## Co₅Ge₃(10-11) slab (P6₃/mcm), 3.7 Å film
LDA results
remark: doubtful: it includes the strain energy of another functional's geometry
surface energy per unit area: 2.1 J m⁻²